Simulation summary

| Formula | Symmetry | Functional | Result |
|---|---|---|---|
| lithium lanthanum tungstate | P-1 | r2SCAN meta-GGA | unit cell volume 320.9 Å³; number of formula units Z 2 |
| SrCaNi | Pnma | r2SCAN meta-GGA | cell volume V 343.9 Å³; number of formula units Z 4 |
| Np4As2Te | I-42d | DFT (PBE) | volume of the conventional unit cell 695.5 Å³; number of formula units Z 4 |
| RhPdPt4 intermetallic | Fddd | r2SCAN meta-GGA | unit-cell volume 720.5 Å³; number of atoms in the cell 48 |